Simulation summary

r2SCAN+rVV10 gives sodium tin tribromide [P63] a density ρ of 4.00 g/cc and a cohesive energy per atom of 2.98 eV/atom.
DFT (PBEsol) predicts that B2 rhodium aluminide [Pm-3m] (under uniaxial strain of -1.5% in the [111] direction, other dimensions fixed) has a bulk resistivity × MFP, basal plane of 16.88 10⁻¹⁶ Ω m², a c-axis resistivity–mean free path product of 17.20 10⁻¹⁶ Ω m², an elastic strain energy of 3.658 meV per atom and a uniaxial stress (tension positive) of -6.047 GPa.
DFT (r2SCAN) predicts that a neutral Zn-on-Mg antisite in MgZn2Se3 [P3m1] (24-atom host supercell, chemical potentials taken from the elemental phases) has a formation energy E_f of 1.20 eV.
DFT (r2SCAN) predicts that CaNi3SiB [P6/mmm] has a mean atomic volume of 12.5 Å³/atom.